Computed values

Within r2SCAN+rVV10 shifted to the HSE06 gap, monoclinic BeMg2Cl6 (space group C2/c, No. 15) is found to have a long-wavelength refractive index of 1.64, an electronic contribution to the dielectric constant of 2.70, a refractive index at 589 nm of 1.66, a long-wavelength refractive-index anisotropy of 0.016, a birefringence Δn at 589 nm of 0.016 and an Abbe number of 51.

Within GGA-PBEsol, Mo substituting for Ir in B2 IrAl (space group Pm-3m) (25% Mo) is found to have a DOS near EF (about ±0.4 eV) of 0.624 states/eV per atom.

rhombohedral CsSbTe2 (space group R3m, No. 160) was studied in HSE06 hybrid DFT, where its average volume per atom equals 39 Å³ per atom.

Within r2SCAN+rVV10, monoclinic C5H6BiCl4N (space group Cc, No. 9) is found to have a principal component of the electric field gradient at the nitrogen site of 1.45 ×10²¹ V/m², an EFG asymmetry parameter η at the N site of 0.91, a size of the N NMR quadrupolar coupling CQ of 0.719 MHz, a highest zero-field quadrupole resonance frequency of the N nuclei of 0.702 MHz, a principal component of the electric field gradient at the bismuth site of 18.8 ×10²¹ V/m² and an EFG asymmetry parameter η at the Bi site of 0.38.

hexagonal Au3Nb4 (space group P6/mmm, No. 191) was studied in HSE06 hybrid DFT, where its average volume per atom equals 18 Å³ per atom.

tetragonal CoSr3O5 (space group I4/mcm, No. 140) was studied in HSE06 hybrid DFT, where its calculated band gap Eg equals 2.1 eV.

The (010) surface of NaGaBr4 (space group Pnma) (ending in half a plane of Br over NaGaBr2, from the bulk band edges) was studied in HSE06 hybrid DFT, where its valence band maximum below the vacuum level equals 8.1 eV.

Within r2SCAN meta-GGA, tetragonal Ta2La2BaN6 (space group I4/mmm, No. 139) is found to have an interband contribution to ε2 at 3 eV of 4.2 and an interband contribution to ε2 at 5 eV of 7.5.

Within r2SCAN meta-GGA, tetragonal AuCu3La2Ge4 (space group P-4m2, No. 115) is found to have a bulk modulus of 102 GPa.

Within r2SCAN+U, trigonal PaMnSbO6 (space group P-31c, No. 163) is found to have an electron effective mass in the ab plane of 18 m_e.

Rb2NaAsF6 (space group Fm-3m) was studied in N12 (remark: without LO-TO splitting), where its highest Γ-point phonon frequency equals 486 cm^-1.

Within rev-vdW-DF2, rhombohedral HgCaI2 (space group R-3m, No. 166) (biaxially strained by +4.5% in the (11-20) plane) is found to have a calculated band gap Eg of 3.4 eV.